Calculated properties

Crystal & Symmetry & Case & Functional & Result \\
\hline
Li2Fe(HPO4)(PO4) & P21, #4 & - & r2SCAN+U & magnetization M 0.00 μ_B/atom \\
SrIrRhS6 & P312, #149 & - & MACE-MPA-0 (machine-learned potential) & bulk modulus B0 49 GPa \\
Li3P7 & P212121, #19 & - & DFT (r2SCAN) & mean vibrational wavenumber of the Li sublattice 264 cm⁻¹; mean vibrational wavenumber of the P sublattice 283 cm⁻¹ \\
MgGeTe2 & R-3m, #166 & point defect N_Te, in the growth limit that most favours this defect & r2SCAN+rVV10 with HSE06 band edges & defect formation energy ΔHD,q (q = 0, EF = EV) 2.24 eV; defect formation energy ΔHD,q (q = -1, EF = EV) 2.24 eV \\